In7As2Sb5 (space group R3m)
functional: LDA
volume of the conventional unit cell (hexagonal axes, 42 atoms): 1343 Å³
volume per atom: 31.98 Å³

MnAu2Ga (space group Fm-3m, #225)
functional: r2SCAN
volume of the conventional unit cell (16 atoms): 263.1 Å³

Ni7AuIn4 (space group P-6m2, #187)
functional: PBEsol
volume of the conventional unit cell: 171.2 Å³
number of formula units Z: 1

AuCdAlS3 (space group Cm)
functional: HSE06
volume of the conventional unit cell (Z = 2): 271.5 Å³

ZnCoTeO6 (space group P-31c, #163)
functional: r2SCAN+U
volume of the conventional unit cell: 189.0 Å³
number of atoms in the cell: 18

zirconium(IV) carbide (ZrC) (space group P6_3mc, #186)
functional: PET-MAD-S 1.6 (machine-learned potential)
volume of the conventional unit cell: 262.6 Å³
number of formula units Z: 8

Au2GeS3 (space group Imm2, #44)
functional: SCAN
volume of the conventional unit cell (Z = 2): 269.9 Å³

LiVIrAl (space group F-43m)
functional: SCAN+rVV10
volume of the conventional unit cell: 206.1 Å³
number of atoms in the cell: 16
volume per atom: 12.88 Å³

YMgGa (space group P-62m, #189)
functional: r2SCAN
volume of the conventional unit cell (Z = 3): 202.4 Å³

Mg3AlGaO6 (space group R3m, #160)
functional: MACE-MPA-0 (machine-learned potential)
volume of the conventional unit cell (hexagonal axes, Z = 3): 371.9 Å³

η-AuSn4 (space group Ccce)
functional: r2SCAN
volume of the conventional unit cell (20 atoms): 510.7 Å³

Mn10O9 (space group P-4, #81)
functional: r2SCAN
volume of the conventional unit cell: 242.4 Å³
number of formula units Z: 1

AlB3Sb4 (space group P-43m, #215)
functional: PBEsol
volume of the conventional unit cell: 165.3 Å³
number of formula units Z: 1

PbSnZnSe3 (space group I4mm, #107)
functional: PET-MAD-S 1.6 (machine-learned potential)
volume of the conventional unit cell: 314.9 Å³
number of formula units Z: 2

Mo3Fe3Al2 (space group R-3m)
functional: MACE-MPA-0 (machine-learned potential)
volume of the conventional unit cell (hexagonal axes, 24 atoms): 322.8 Å³
volume per atom: 13.45 Å³

NaLi3H12Si8O24 (space group P1, #1)
functional: r2SCAN
volume of the conventional unit cell (48 atoms): 487.6 Å³